DFT results

tetragonal Cu2CdSiS4 in I-42m
functional: r²SCAN+rVV10
volume of the unit cell: 301.1 Å³
number of atoms in the cell: 16

monoclinic Pd2Ag3Au2 in C2/m
functional: r2SCAN
cell volume: 232.1 Å³
number of atoms in the cell: 14

tetragonal ordered AlP0.8As0.2 in I-4
functional: SevenNet-0 (machine-learned potential)
unit cell volume (20 atoms): 426.6 Å³
volume per atom: 21.33 Å³

LaAgPb in P63mc
functional: PBEsol
unit cell volume (6 atoms): 158.8 Å³

tetragonal Ta3Mo3C4 in P4mm
functional: r2SCAN
conventional cell volume: 122.0 Å³
number of formula units Z: 1
volume per atom: 12.20 Å³

trigonal PbSiGe2 in P3m1
functional: PBE
unit cell volume (4 atoms): 109.4 Å³

rhombohedral PdTe in R-3m
functional: rVV10
unit cell volume (hexagonal axes, Z = 6): 288.9 Å³

KLa2CuS4 in C2/m
functional: r2SCAN
volume of the unit cell: 849.3 Å³
number of formula units Z: 4

CaMn2P2 in P-3m1
functional: SevenNet-l3i5 (machine-learned potential)
cell volume V: 84.51 Å³
number of formula units Z: 1
volume per atom: 16.90 Å³

rock-salt InSb in Fm-3m
functional: PBEsol
volume of the unit cell: 220.2 Å³
number of formula units Z: 4

orthorhombic Zr6CCl14 in Cmce
functional: r2SCAN
unit cell volume (84 atoms): 2091 Å³

tetragonal ZnAu2Al in P4/mmm
functional: SCAN+rVV10
unit-cell volume: 60.87 Å³
number of formula units Z: 1
volume per atom: 15.22 Å³

rutile TiO2
functional: LDA
unit cell volume: 60.63 Å³
number of formula units Z: 2
volume per atom: 10.11 Å³

hexagonal YSc2N in P6_3/mmc
functional: r2SCAN
unit cell volume (Z = 2): 158.9 Å³

orthorhombic ZnAl2SiN4 in Imma
functional: r2SCAN
unit-cell volume (Z = 4): 343.0 Å³
volume per atom: 10.72 Å³

rhombohedral V7Co6 in R-3m
functional: r2SCAN
unit cell volume (hexagonal axes): 454.9 Å³
number of formula units Z: 3
volume per atom: 11.66 Å³

Ti4AlN3 MAX phase
functional: HSE12s
volume of the conventional unit cell (16 atoms): 175.9 Å³

tetragonal MgMnGa4Se8 in P-4
functional: r²SCAN+rVV10
unit cell volume: 348.0 Å³
number of atoms in the cell: 14

monoclinic NaSr2LaS4 in P2/m
functional: PBEsol
cell volume: 204.5 Å³
number of formula units Z: 1

orthorhombic ordered Ta0.5Nb0.5N in Pmm2
functional: PBE
volume of the conventional unit cell (4 atoms): 43.76 Å³
volume per atom: 10.94 Å³

monoclinic YLuSi2O7 in C2
functional: PBE
cell volume V (22 atoms): 288.8 Å³

rhombohedral Ti3Se in R-3c
functional: LDA
unit cell volume (hexagonal axes, 24 atoms): 423.1 Å³
volume per atom: 17.63 Å³

Hf2SiN in Immm
functional: HSE06
volume of the unit cell (8 atoms): 121.6 Å³
volume per atom: 15.20 Å³

orthorhombic ScIn5Al6O18 in Pmc2_1
functional: r2SCAN
volume of the conventional unit cell (Z = 2): 582.0 Å³